{"formula": "Ga8IrSc2", "sg": "#123", "xc": "r²SCAN", "absorption cross section per particle volume (C_abs/V) for a small sphere immersed in water, 400 to 700 nm [μm²/μm³]": 12, "absorption cross section per particle volume (C_abs/V) for a small sphere immersed in water, 700 to 1350 nm [μm²/μm³]": 4.4}
{"formula": "Co3MgNiO8", "sg": "#166", "xc": "r2SCAN+U shifted to the HSE06 gap", "ordinary refractive index at 589 nm": 3.05, "refractive index along the c axis at 589 nm": 2.57}